Sn12PoS23 (R3) (gap: HSE06, wavelength: 589, thickness: 500) was studied in r2SCAN with independent particles and HSE06's gap, where its difference in optical absorption threshold between polarizations equals 0.03 eV, its α(589 nm) equals 3.68 per μm, its theoretical maximum solar cell efficiency for a film 500 nm thick equals 22.5 % and its high-frequency dielectric constant ε∞ in the independent-particle approximation equals 7.77.